Calculated properties

orthorhombic YAuSe2 (yttrium gold selenide) (Pmn21, No. 31) by r2SCAN+rVV10 and r2SCAN => strongest infrared line 167 cm-1, strongest infrared line's intensity 320 km/mol, total infrared intensity 1043 km/mol, highest polar longitudinal frequency 239 cm-1
monoclinic InZrF5 (indium zirconium fluoride) (P21/c, No. 14) by r2SCAN meta-GGA => strongest infrared line 432 cm-1, strongest infrared line's intensity 807 km/mol, total infrared intensity 2960 km/mol, highest polar longitudinal frequency 585 cm-1
orthorhombic Cs2PdSb2 (cesium palladium antimonide) (Cmcm, No. 63) by r2SCAN+rVV10 and r2SCAN => strongest infrared line 130 cm-1, strongest infrared line's intensity 32.7 km/mol, total infrared intensity 214 km/mol, highest polar longitudinal frequency 228 cm-1
monoclinic Na2C2O4 (P21/c, No. 14) by r2SCAN meta-GGA => strongest infrared line 1642 cm-1, strongest infrared line's intensity 1506 km/mol, total infrared intensity 3034 km/mol, highest polar longitudinal frequency 1742 cm-1
triclinic UV3O10 (uranium vanadium oxide) (P-1, No. 2) by r2SCAN+U and PBEsol+U => strongest infrared line 226 cm-1, strongest infrared line's intensity 3992 km/mol, total infrared intensity 28971 km/mol, highest polar longitudinal frequency 1006 cm-1
monoclinic Ba2GeS4 (P21/m, No. 11) by r2SCAN+rVV10 and r2SCAN => strongest infrared line 381 cm-1, strongest infrared line's intensity 402 km/mol, total infrared intensity 2043 km/mol, highest polar longitudinal frequency 426 cm-1
triclinic DyMoO4Br (P-1, No. 2) by r2SCAN meta-GGA => strongest infrared line 739 cm-1, strongest infrared line's intensity 1407 km/mol, total infrared intensity 5574 km/mol, highest polar longitudinal frequency 980 cm-1
orthorhombic CaSc2S4 (calcium scandium sulfide) (Pnma, No. 62) by r2SCAN meta-GGA => strongest infrared line 229 cm-1, strongest infrared line's intensity 1479 km/mol, total infrared intensity 5154 km/mol, highest polar longitudinal frequency 418 cm-1
trigonal W3Te4Se2 (P3m1, No. 156) by r2SCAN+rVV10 and r2SCAN => strongest infrared line 202 cm-1, strongest infrared line's intensity 200 km/mol, total infrared intensity 285 km/mol, highest polar longitudinal frequency 293 cm-1
tetragonal AgAuAl2Te4 (silver gold aluminum telluride) (I-42m, No. 121) by r2SCAN+rVV10 and r2SCAN => strongest infrared line 274 cm-1, strongest infrared line's intensity 1220 km/mol, total infrared intensity 1721 km/mol, highest polar longitudinal frequency 351 cm-1
BaAuSF (Cmme) by r2SCAN meta-GGA => strongest infrared line 242 cm-1, strongest infrared line's intensity 340 km/mol, total infrared intensity 927 km/mol, highest polar longitudinal frequency 331 cm-1
rhombohedral AlTa3(PO4)6 (R3, No. 146) by r2SCAN meta-GGA => strongest infrared line 938 cm-1, strongest infrared line's intensity 14095 km/mol, total infrared intensity 45733 km/mol, highest polar longitudinal frequency 1335 cm-1
monoclinic Sr5SeS4 (C2/m, No. 12) by r2SCAN+rVV10 and r2SCAN => strongest infrared line 188 cm-1, strongest infrared line's intensity 822 km/mol, total infrared intensity 3181 km/mol, highest polar longitudinal frequency 282 cm-1
monoclinic In4P6N12S (Cm, No. 8) by r2SCAN meta-GGA => strongest infrared line 985 cm-1, strongest infrared line's intensity 4029 km/mol, total infrared intensity 33645 km/mol, highest polar longitudinal frequency 1265 cm-1
monoclinic Pb2(C2O4)Cl2 (C2/m, No. 12) by r2SCAN meta-GGA => strongest infrared line 1649 cm-1, strongest infrared line's intensity 4004 km/mol, total infrared intensity 6206 km/mol, highest polar longitudinal frequency 1731 cm-1
rhombohedral Sr6CdSn(BO3)6 (R-3, No. 148) by r2SCAN meta-GGA => strongest infrared line 1175 cm-1, strongest infrared line's intensity 6769 km/mol, total infrared intensity 22729 km/mol, highest polar longitudinal frequency 1367 cm-1
tetragonal MnSbF4 (I41/amd, No. 141) by r2SCAN+U and HSE06 => strongest infrared line 287 cm-1, strongest infrared line's intensity 1887 km/mol, total infrared intensity 2861 km/mol, highest polar longitudinal frequency 479 cm-1
monoclinic Cu2InGaTe2Se2 (C2, No. 5) by r2SCAN+rVV10 and r2SCAN => strongest infrared line 214 cm-1, strongest infrared line's intensity 160 km/mol, total infrared intensity 1049 km/mol, highest polar longitudinal frequency 227 cm-1
monoclinic Li2MnO3 by r2SCAN+U and HSE06 => strongest infrared line 500 cm-1, strongest infrared line's intensity 677 km/mol, total infrared intensity 4816 km/mol, highest polar longitudinal frequency 746 cm-1
tetragonal GaO (gallium oxide) (P41212, No. 92) by r2SCAN meta-GGA => strongest infrared line 481 cm-1, strongest infrared line's intensity 420 km/mol, total infrared intensity 1259 km/mol, highest polar longitudinal frequency 774 cm-1
tetragonal SrAg2F8 (strontium silver fluoride) (I422, No. 97) by r2SCAN meta-GGA => strongest infrared line 578 cm-1, strongest infrared line's intensity 638 km/mol, total infrared intensity 1836 km/mol, highest polar longitudinal frequency 631 cm-1
triclinic ZrTi2O6 (zirconium titanium oxide) (P1, No. 1) by r2SCAN meta-GGA => strongest infrared line 379 cm-1, strongest infrared line's intensity 900 km/mol, total infrared intensity 17237 km/mol, highest polar longitudinal frequency 830 cm-1
monoclinic Sr2LaAgSe4 (strontium lanthanum silver selenide) (P2/m, No. 10) by r2SCAN+rVV10 and r2SCAN => strongest infrared line 138 cm-1, strongest infrared line's intensity 346 km/mol, total infrared intensity 1835 km/mol, highest polar longitudinal frequency 211 cm-1
monoclinic AgMg2InS4 (silver magnesium indium sulfide) (Cm, No. 8) by r2SCAN meta-GGA => strongest infrared line 283 cm-1, strongest infrared line's intensity 431 km/mol, total infrared intensity 2565 km/mol, highest polar longitudinal frequency 407 cm-1